formula & symmetry & functional & unit cell volume (Z = 1) [Å³] \\
\hline
Hg2Cd3ZnS6 & P1 & PET-OMat-S (machine-learned potential) & 303.9 \\